Crystal; Symmetry; Method; Result
Fe9P; P63/mmc; r2SCAN; "cell volume V (Z = 2) 233.4 Å³; volume per atom 11.67 Å³"
Ti8MoWRh6; I4/mmm; vdW-DF3-opt1; "unit-cell volume 472.9 Å³; number of atoms in the cell 32; volume per atom 14.78 Å³"